DFT results

formula & symmetry & functional & MLIP ratio of the top to the bottom of the first phonon gap (1 if gapless) & zero-point energy from a machine-learned potential [meV/atom] & vibrational contribution to the entropy at T = 298 K (ML potential) [J/(mol K)] \\
\hline
Gd$_{2}$Ni$_{2}$O$_{5}$ & R32 & PET-OMat, harmonic, on a structure that the potential relaxed and DFT didn't & 1 & 52.5 & 208.8 \\
YFeF$_{5}$ & C2/c & a learned potential, harmonic, on a structure that the potential relaxed and DFT didn't & 1 & 47.8 & 182.7 \\
SrCuSb$_{2}$O$_{5}$ & P$\bar{3}$ & PET-MAD, harmonic, on a structure that the potential relaxed and DFT didn't & 1.05 & 61.7 & 210.6 \\
MnAl$_{3}$Ge & Pmm2 & PET-OMat, harmonic, on a structure that the potential relaxed and DFT didn't & 1 & 41.6 & 134.5 \\